Calculations on BaCu$_{2}$Pt$_{3}$ [P6/mmm] with LDA yield a unit cell volume (6 atoms) of 103.0 Å³.
With HSE03, we obtain for PtTi$_{3}$Zn$_{2}$ [P4mm] a unit-cell volume (6 atoms) of 93.67 Å³.
Calculations on Te$_{4}$V$_{2}$Zr [C2/m] with PBEsol (remark: not the ground state) yield a unit cell volume of 340.9 Å³ and a number of atoms in the cell of 14.
Calculations on CaAu3Zn3 [P63/m] with r2SCAN yield a conventional cell volume (14 atoms) of 255.7 Å³.
Calculations on GeNi$_{2}$SiTi$_{2}$ [Pmn2$_{1}$] with SevenNet-0 (machine-learned potential) yield a volume of the unit cell (12 atoms) of 163.3 Å³.
Calculations on Be$_{2}$CdSe$_{3}$ [Fdd2] with r2SCAN+rVV10 yield a volume of the unit cell of 1945 Å³ and a number of formula units Z of 16.
Calculations on Cu$_{2}$GeP$_{2}$ [I$\bar{4}$2d] with PET-OMAD-S (machine-learned potential) yield a unit-cell volume of 321.7 Å³ and a number of atoms in the cell of 20.
With PBE, we obtain for AlAs$_{4}$BGa$_{2}$ [Pm] a cell volume V (Z = 1) of 168.2 Å³ and a volume per atom of 21.02 Å³.